Fe<sub>13</sub>Zr<sub>6</sub>Sb (I4/mcm, #140) was studied in r²SCAN, where its unit cell volume equals 1286 Å³, its number of atoms in the cell equals 80 and its volume per atom equals 16.07 Å³.
Within PET-OMat-S (machine-learned potential), tantalum monosulfide (Cm, #8) is found to have a cell volume V of 132.3 Å³ and a number of formula units Z of 4.
Within r²SCAN, Fe<sub>2</sub>HfP<sub>2</sub> (I4/mmm, #139) is found to have a cell volume (Z = 2) of 124.0 Å³ and a volume per atom of 12.40 Å³.
Within MACE-MPA-0 (machine-learned potential), SnCdO<sub>2</sub> (I4mm, #107) is found to have a unit-cell volume of 150.4 Å³, a number of formula units Z of 2 and a volume per atom of 18.80 Å³.
BaCaTi2O6 (Pmm2, no. 25) was studied in PBE, where its unit cell volume equals 131.4 Å³ and its number of formula units Z equals 1.
Li3Ho5S8 (R-3m) was studied in r²SCAN, where its unit cell volume (hexagonal axes, 48 atoms) equals 961.9 Å³.
Mg4Ta2Ni3Pd3 (P4/mmm) was studied in PET-OMat-S (machine-learned potential), where its cell volume equals 182.8 Å³ and its number of atoms in the cell equals 12.
AgCu<sub>4</sub>Sr (R3m, #160) was studied in r²SCAN, where its cell volume V (hexagonal axes, 18 atoms) equals 306.6 Å³.
ZrCo<sub>2</sub>Ge<sub>2</sub> (Fmmm, #69) was studied in r²SCAN, where its unit cell volume equals 287.3 Å³ and its number of formula units Z equals 4.
Pt<sub>5</sub>NiCr<sub>2</sub> (I4/mmm, #139) was studied in PBEsol, where its unit-cell volume equals 221.9 Å³ and its number of atoms in the cell equals 16.
Within r²SCAN, Ga8Se (I4/mmm) is found to have a cell volume V (Z = 2) of 341.1 Å³ and a volume per atom of 18.95 Å³.
AgBaCoH6 (F-43m) was studied in MACE-MPA-0 (machine-learned potential), where its cell volume equals 412.0 Å³ and its number of atoms in the cell equals 36.
Within r²SCAN, Nb<sub>2</sub>Ba<sub>4</sub>O<sub>9</sub> (P6<sub>3</sub>/m, #176) is found to have a volume of the unit cell (30 atoms) of 531.3 Å³ and a volume per atom of 17.71 Å³.
Within PET-OMat-S (machine-learned potential), In<sub>8</sub>IrCu<sub>3</sub> (Pm-3m, #221) is found to have a volume of the unit cell (Z = 1) of 261.0 Å³ and a volume per atom of 21.75 Å³.
Within r²SCAN, Be2Zn3Al5As5Te5 (P2221) is found to have a volume of the conventional unit cell (40 atoms) of 976.0 Å³.
Al<sub>2</sub>CdCuSi<sub>3</sub>BN<sub>8</sub> (Pc, #7) was studied in HSE06, where its cell volume (32 atoms) equals 313.3 Å³.
Within HSE06+D3, boron nitride (P6<sub>3</sub>/mmc, #194) is found to have a unit cell volume (Z = 2) of 37.96 Å³.
PbTl<sub>2</sub>Br<sub>4</sub> (C2/m, #12) was studied in PBEsol, where its conventional cell volume (Z = 2) equals 486.5 Å³.
Within PBEsol, tungsten diboride (R-3m, #166) is found to have a volume of the conventional unit cell (hexagonal axes, Z = 6) of 163.1 Å³.
Hf<sub>3</sub>Pd<sub>2</sub>Si<sub>4</sub> (C2/m, #12) was studied in PET-OMat-S (machine-learned potential), where its unit cell volume (18 atoms) equals 297.1 Å³.
Within rev-vdW-DF2, PbFeO<sub>4</sub>B (Pnma, #62) is found to have a cell volume V (Z = 4) of 344.1 Å³.
Within r²SCAN, La<sub>5</sub>C<sub>2</sub>I<sub>9</sub> (P-1, #2) is found to have a unit cell volume of 1133 Å³ and a number of atoms in the cell of 32.
AlZnNi<sub>3</sub>Y (P-62m, #189) was studied in r²SCAN, where its unit-cell volume (18 atoms) equals 262.6 Å³ and its volume per atom equals 14.59 Å³.
Within r²SCAN, GaIn<sub>4</sub>Mg<sub>6</sub>Ba<sub>6</sub>Ge (P-62m, #189) (remark: doubtful: it relaxed to a cell whose proportions differ from the given one's by over 8%) is found to have a conventional cell volume of 596.4 Å³, a number of atoms in the cell of 18 and a volume per atom of 33.13 Å³.
Within r²SCAN, GaYSi (Cmcm, #63) is found to have a cell volume V of 235.6 Å³, a number of formula units Z of 4 and a volume per atom of 19.63 Å³.
Within r²SCAN, La<sub>3</sub>N<sub>4</sub>H<sub>3</sub> (I4mm, #107) is found to have a unit-cell volume of 588.0 Å³ and a number of formula units Z of 4.
Within r²SCAN, CaY3Si4C2 (P2/m) is found to have a cell volume V of 191.9 Å³ and a number of formula units Z of 1.
Within WC, AlScN<sub>2</sub> (C2/m, #12) is found to have a unit cell volume of 158.6 Å³, a number of formula units Z of 4 and a volume per atom of 9.913 Å³.
Within r2SCAN+rVV10, V2TiMoO8 (Cmm2) is found to have a cell volume V (Z = 2) of 247.0 Å³.
Within PET-MAD-S 1.6+D3(BJ) (machine-learned potential), Al<sub>8</sub>P<sub>7</sub>As (F-43m, #216) is found to have a cell volume of 1313 Å³, a number of formula units Z of 4 and a volume per atom of 20.51 Å³.
Within PBEsol, Al<sub>2</sub>Ir<sub>3</sub>Ta (P4/mmm, #123) is found to have a volume of the unit cell of 84.51 Å³ and a number of formula units Z of 1.
Within PBEsol, TiZr<sub>2</sub>Ge<sub>2</sub> (P4/mbm, #127) is found to have a volume of the unit cell (Z = 2) of 179.5 Å³ and a volume per atom of 17.95 Å³.